Simulation summary

1. K3U2PuS6 (C2/m): r2SCAN+rVV10 unit cell volume 645.6 Å³, number of formula units Z 2
2. AuNiPdSn (P3m1): SevenNet-0 (machine-learned potential) unit cell volume 75.38 Å³, number of atoms in the cell 4
3. Li4BaAs2 (R-3m): r2SCAN meta-GGA unit cell volume (hexagonal axes) 431.6 Å³, number of atoms in the cell 21
4. Ni3BeSi4 (R-3m): r2SCAN meta-GGA unit cell volume (hexagonal axes, Z = 6) 568.8 Å³, volume per atom 11.85 Å³
5. NbCu (R-3m): DFT (PBEsol) unit cell volume (hexagonal axes, 6 atoms) 89.30 Å³
6. Cd2ZnSe3 (I4/mmm): SevenNet-0 (machine-learned potential) unit cell volume (12 atoms) 268.7 Å³
7. PdAu2In (I-4m2): r2SCAN+D3(BJ) unit cell volume 137.3 Å³, number of atoms in the cell 8
8. C14H10N4O4 (P-1): r2SCAN+rVV10 unit cell volume 318.7 Å³, number of formula units Z 1
9. CsAsTeO6 (P312): HSE06 hybrid DFT unit cell volume 150.4 Å³, number of formula units Z 1
10. Al3InGa4Sb8 (P1): MACE-MPA-0 (machine-learned potential) unit cell volume 488.6 Å³, number of formula units Z 1
11. cadmium diphosphide (I4122): DFT (PBE) unit cell volume 275.0 Å³, number of atoms in the cell 12, volume per atom 22.92 Å³
12. Ni3MnFe2O8 (R-3m): r2SCAN meta-GGA unit cell volume (hexagonal axes) 419.6 Å³, number of atoms in the cell 42, volume per atom 9.990 Å³
13. ZrPd2Ag (I4/mmm): EAM (force field) unit cell volume 140.3 Å³, number of atoms in the cell 8
14. Ir2AsO5 (C2/m): r2SCAN+rVV10 unit cell volume (32 atoms) 387.5 Å³
15. AlB5As6 (Amm2): GFN1-xTB (tight binding) unit cell volume (Z = 2) 418.3 Å³
16. diniobium nitride (P42/mnm): HISS unit cell volume (Z = 2) 80.12 Å³
17. GeSi2O6 (C2): DFT-LDA unit cell volume 211.6 Å³, number of atoms in the cell 18
18. Ni3Al4 (P4/mmm): DFT (PBE) unit cell volume (Z = 1) 94.22 Å³
19. Co2Pt2PbGe (P-6m2): DFT (PBEsol) unit cell volume 92.07 Å³, number of formula units Z 1
20. AuO (C2/m): r2SCAN meta-GGA unit cell volume (8 atoms) 127.5 Å³
21. RaAgBiTe3 (Cmcm): r2SCAN+rVV10 unit cell volume 808.6 Å³, number of formula units Z 4
22. PtGeO4 (P2/m): r2SCAN meta-GGA unit cell volume 60.66 Å³, number of atoms in the cell 6
23. CaZrGa (P4/nmm): DFT (PBEsol) unit cell volume (6 atoms) 148.5 Å³
24. AgCd (Pm-3m): SevenNet-0 (machine-learned potential) unit cell volume (2 atoms) 39.31 Å³
25. GaAl2P3 (Imm2): DFT (PBEsol) unit cell volume 244.3 Å³, number of atoms in the cell 12
26. Ca6Co6IBr2 (P-6m2): r2SCAN meta-GGA unit cell volume (15 atoms) 342.9 Å³, volume per atom 22.86 Å³
27. Si3As2Se3 (P21): r2SCAN+rVV10 unit cell volume 379.4 Å³, number of atoms in the cell 16
28. cubic Laves phase YbCo2: HSE06 hybrid DFT unit cell volume (Z = 8) 402.2 Å³
29. LiCoNbO4 (Cmc21): r2SCAN+U unit cell volume 611.5 Å³, number of formula units Z 8
30. MoNiB2 (Pnma): r2SCAN meta-GGA unit cell volume 147.8 Å³, number of formula units Z 4, volume per atom 9.239 Å³
31. CaPt3Cu2 (P6/mmm): PET-OMat-S (machine-learned potential) unit cell volume 103.8 Å³, number of formula units Z 1
32. KAuSe2 (P4/mbm): r2SCAN meta-GGA unit cell volume (8 atoms) 222.6 Å³, volume per atom 27.82 Å³